Computed values

r²SCAN+D3(BJ) run on HfTaCN(11-20) surface (space group P3m1), 6.2 Å slab finished: surface formation energy = 3.61 J m-2
r²SCAN run on AgAlGeO4 (space group I-4) finished: max. polar LO freq. = 924 cm^-1